{"formula": "PtBaRb₂O₄", "sg": "I-4m2", "xc": "HSE03", "remark": "without LO-TO splitting", "highest-frequency Γ mode without LO–TO splitting [cm^-1]": 728}
{"formula": "CrB2", "sg": "P63/mmc", "xc": "r2SCAN", "remark": "without LO-TO splitting", "highest-frequency Γ mode without LO–TO splitting [cm^-1]": 1050}
{"formula": "RuPtPdSi3", "sg": "P4mm", "xc": "MACE-MPA-0 (machine-learned potential)", "remark": "doubtful: it relaxed to a cell whose proportions differ from the given one's by over 8%; without LO-TO splitting", "highest-frequency Γ mode without LO–TO splitting [cm^-1]": 345}
{"formula": "HRhS₂", "sg": "Pmn2₁", "xc": "PET-OMAD-S+D3(BJ) (machine-learned potential)", "remark": "without LO-TO splitting", "highest-frequency Γ mode without LO–TO splitting [cm^-1]": 2458}